First-principles data

crystal, space group, functional, remark, result
NbFeSb (niobium iron antimonide), F4̄3m, vdW-DF2, -, net magnetic moment 0.00 μB/formula unit
CrZrTaC₃ (chromium zirconium tantalum carbide), Imm2, DFT (PBEsol), another spin order may be lower, total spin moment 1.90 μB per formula unit
IrO₂F₂, P2₁/c, DFT (r2SCAN), -, net moment per formula unit 0.00 μB
Ta₃CrMo₂Co₃Pt₃, P1̄, DFT (PBEsol), another spin order may be lower, total magnetic moment 0.73 μB/formula unit
C14H6N6Se, P1, r2SCAN+D4, -, total magnetic moment 0.00 μB per formula unit
D023 MnPd₃, I4/mmm, DFT (r2SCAN), -, magnetic moment 0.00 μB per formula unit
BaCrPO₆, P312, PBEsol+SOC, another spin order may be lower, net moment 1.00 μB/formula unit
CsYCdSe₃ (cesium yttrium cadmium selenide), Cmcm, HSE06+D3, -, total spin moment per formula unit 0.00 μB